formula	symmetry	case	functional	remark	theoretical E_gap at the surface [eV]
SrAgTeF	P4/nmm	(1 0 1) facet, top layer Te, then AgF	r2SCAN	-	0.98
Sm(IO3)3·2H2O	P-1	(100) surface, ending in half a plane of O over half a plane of O and O	r2SCAN+rVV10	4f levels left out	3.75
GaAsO4	C2221	(011) surface, ending in half a plane of O over O	r2SCAN	-	2.89
K3SbSe3	P213	(110) surface, ending in Se over K	r2SCAN+rVV10	-	2.18